Formula	Space group	Case	Functional	Result
Sn2Se3Te	Pmn21	-	r2SCAN+D3(BJ)-ATM	formation energy per atom -0.35 eV per atom
TlICl5	C2/c	-	r2SCAN+rVV10	atomic volume 30.2 Å3/atom
alpha-trilithium hexafluoroaluminate	-	F vacancy, site 4a at 0.03 0.1 0.64, in the growth that favours it most	r2SCAN with HSE06 band edges	defect formation energy at mid-gap -0.17 eV
Na2BaCoV2O8	P-3, trigonal	-	r2SCAN+U	mean phonon frequency ⟨ω⟩ for Na atoms 176 cm^-1; mean phonon frequency ⟨ω⟩ for Ba atoms 87 cm^-1; mean phonon frequency ⟨ω⟩ for Co atoms 205 cm^-1; mean phonon frequency ⟨ω⟩ for V atoms 428 cm^-1; mean phonon frequency ⟨ω⟩ for O atoms 412 cm^-1